Calculated properties

CaCoSi2O6 (C2/c)
functional: rigid-ion Morse (force field)
volume of the unit cell: 451.6 Å³
number of formula units Z: 4

Br5 Na2 Tl3 (C2/m)
functional: GAM
volume of the unit cell (20 atoms): 722.4 Å³

Ni3GaSb (P-6m2)
functional: r²SCAN+rVV10
volume of the unit cell (5 atoms): 68.55 Å³

O8 Sr3 Ta2 (R-3m)
functional: PBEsol
volume of the unit cell (hexagonal axes): 607.5 Å³
number of atoms in the cell: 39

Al1 As3 Ga2 (P3m1)
functional: MACE-MPA-0 (machine-learned potential)
volume of the unit cell (12 atoms): 283.6 Å³
volume per atom: 23.64 Å³

Co3 Rh1 (P-6m2)
functional: PBEsol
volume of the unit cell: 45.59 Å³
number of formula units Z: 1

Ge3 N8 Si1 Zn4 (P1)
functional: r²SCAN
volume of the unit cell (16 atoms): 177.1 Å³

A15 Nb3Ga (Pm-3n)
functional: r²SCAN
volume of the unit cell (Z = 2): 137.2 Å³

Co1 Cu3 Ni2 Ru1 (Imm2)
functional: PBEsol
volume of the unit cell: 158.2 Å³
number of formula units Z: 2

Cl2 Cr1 F2 K1 (P4/mmm)
functional: r²SCAN
remark: not the ground state
volume of the unit cell (Z = 1): 118.9 Å³

Co4 Ge1 Si3 (R3)
functional: GFN1-xTB (tight binding)
volume of the unit cell (hexagonal axes): 278.2 Å³
number of atoms in the cell: 24

In2 Lu1 Zn2 (I4/mmm)
functional: PBE
volume of the unit cell: 214.0 Å³
number of atoms in the cell: 10
volume per atom: 21.40 Å³